DFT results

At the DFT (r2SCAN) level, Y3Mg3IrPdCu [P-6] shows a unit cell volume of 189.9 Å³ and a number of formula units Z of 1.

At the PET-OMat-S (machine-learned potential) level, VCl<sub>2</sub> (vanadium chloride) [Fm-3m] shows a unit cell volume (12 atoms) of 242.2 Å³ and a volume per atom of 20.18 Å³.

According to r²SCAN+rVV10, TiNiC [P-62m] has a unit cell volume (9 atoms) of 86.10 Å³.

At the r²SCAN+U level, Li<sub>6</sub>Ni<sub>9</sub>FeO<sub>20</sub> (lithium nickel iron oxide) [P-1] shows a unit cell volume of 338.0 Å³ and a number of atoms in the cell of 36.

At the DFT (r2SCAN) level, Cs3Y2I9 [C2/c] shows a unit cell volume (Z = 4) of 2710 Å³.

According to hybrid DFT (HSE06), RbLiSnF6 [P312] has a unit cell volume of 155.5 Å³, a number of atoms in the cell of 9 and a volume per atom of 17.28 Å³.

At the DFT (r2SCAN) level, intermetallic MnCoPtSn [Pmmn] shows a unit cell volume (16 atoms) of 241.3 Å³.

At the hybrid DFT (HSE06) level, Sr<sub>2</sub>ZnO<sub>3</sub> (strontium zinc oxide) [Immm] shows a unit cell volume of 179.3 Å³ and a number of atoms in the cell of 12.

At the DFT (r2SCAN) level, intermetallic ThPdAl [P-62m] shows a unit cell volume (9 atoms) of 192.4 Å³ and a volume per atom of 21.38 Å³.

According to DFT-PBEsol, InAl<sub>2</sub>N<sub>3</sub> (indium aluminum nitride) [P3m1] has a unit cell volume (Z = 2) of 144.7 Å³ and a volume per atom of 12.06 Å³.

According to DFT (r2SCAN), intermetallic Mg<sub>2</sub>ZrCu [P4/mmm] has a unit cell volume (Z = 1) of 74.84 Å³.

According to PBE+U, intermetallic Eu<sub>2</sub>Co<sub>3</sub>Ga<sub>10</sub> [P4/mbm] has a unit cell volume (30 atoms) of 512.7 Å³.

At the MEAM (force field) level, FeAl [Pm-3m] shows a unit cell volume of 24.88 Å³, a number of atoms in the cell of 2 and a volume per atom of 12.44 Å³.

At the DFT-PBE level, NiSi2 [Fm-3m] shows a unit cell volume of 161.4 Å³ and a number of formula units Z of 4.

At the DFT (r2SCAN) level, Ag<sub>4</sub>As (silver arsenide) [I4/m] shows a unit cell volume of 176.7 Å³ and a number of formula units Z of 2.

According to MACE-MPA-0 (machine-learned potential), 15R-ZnS has a unit cell volume (hexagonal axes) of 606.9 Å³, a number of formula units Z of 15 and a volume per atom of 20.23 Å³.